At the DFT-r2SCAN level, tetragonal La2InGa2 (space group #127) shows a bulk modulus of 58 GPa.